Computed values

| formula | symmetry | method | result |
|---|---|---|---|
| GeNb3S6 | P6322 | r2SCAN+rVV10 | volume of the conventional unit cell 390.0 Å³; number of formula units Z 2; volume per atom 19.50 Å³ |
| Ta5Co | Cmmm | r²SCAN | volume of the conventional unit cell (Z = 2) 202.0 Å³ |
| rock-salt scandium(III) nitride | - | LDA | volume of the conventional unit cell 86.75 Å³; number of formula units Z 4 |
| Cs5GeO3(NH)(NH2) | P1 | r²SCAN | volume of the conventional unit cell (Z = 1) 294.7 Å³ |
| Pb3Si4Ge | Pm | r²SCAN | volume of the conventional unit cell 218.1 Å³; number of formula units Z 1 |
| ScZrNi4Al2 | P-6m2 | SG4 | volume of the conventional unit cell 114.0 Å³; number of atoms in the cell 8 |
| thallium cobalt trichloride | P63/mmc | PET-OMat-S (machine-learned potential) | volume of the conventional unit cell 251.1 Å³; number of atoms in the cell 10; volume per atom 25.11 Å³ |
| AsP3O9 | Cc | r²SCAN | volume of the conventional unit cell 664.6 Å³; number of atoms in the cell 52 |
| Sr2Cu3O4I2 | I4/mmm | r2SCAN+rVV10 | volume of the conventional unit cell (22 atoms) 433.0 Å³ |
| A15 V3Au | - | MS-PBEl | volume of the conventional unit cell 113.3 Å³; number of formula units Z 2 |
| V4O5F7 | P1 | r2SCAN+U | volume of the conventional unit cell 198.4 Å³; number of atoms in the cell 16 |
| Be3Mg5S6Se2 | P3m1 | PBEsol | volume of the conventional unit cell (16 atoms) 319.9 Å³ |
| Cs2Co2O5 | P-43m | r2SCAN+U | volume of the conventional unit cell (Z = 2) 400.1 Å³ |
| Be8Si8BSb15 | C2 | PBEsol | volume of the conventional unit cell (Z = 2) 1472 Å³ |
| Sn5STe4 | R-3m | r²SCAN | volume of the conventional unit cell (hexagonal axes) 917.9 Å³; number of atoms in the cell 30; volume per atom 30.60 Å³ |
| SrPdGa3 | I4mm | r²SCAN | volume of the conventional unit cell (10 atoms) 204.3 Å³ |